Calculations on orthorhombic K(H$_2$)(SH) (Pmc2$_1$) with r2SCAN+rVV10 yield a convex hull distance ΔE$_{hull}$ of 43 meV per atom, an E$_{coh}$ per atom of 2.71 eV per atom and a density ρ of 1.27 g cm⁻³.
Calculations on n-type carriers in rhombohedral KHoS$_2$ (R$\bar{3}$m) with hybrid DFT (HSE06) yield a (S²σ/τ)_max at room temperature of 12 ×10¹⁰ W/(m K² s), a (S²σ/τ)_max at T = 600 K of 34 ×10¹⁰ W/(m K² s) and a (S²σ/τ)_max at T = 900 K of 62 ×10¹⁰ W/(m K² s).